PET-OMAD-S (machine-learned potential) predicts that CdHg2Zn2Se5 (space group #44) has an atomic volume of 26.0 Å^3/atom.

SevenNet-0 (machine-learned potential) gives MgAl2Ge2 (space group #164) a lowest zone-center optical phonon frequency (negative if imaginary) of 67.58 cm^-1.

r²SCAN predicts that La(CN2)F (space group #63) has a zz component of the La electric-field-gradient tensor in its principal axis system of 12.1 ×10²¹ V/m², a (Vxx − Vyy)/Vzz at the La site of 0.39, a La NQCC (absolute value) of 60.5 MHz, a position of the highest-frequency peak in the lanthanum NQR spectrum of 12.8 MHz, a zz component of the C electric-field-gradient tensor in its principal axis system of -4.18 ×10²¹ V/m² and a (Vxx − Vyy)/Vzz at the C site of 0.02.

r²SCAN predicts that Ca2Pd2Pt2As3 (space group #119) has a DOS at the Fermi level of 0.36 per eV per atom.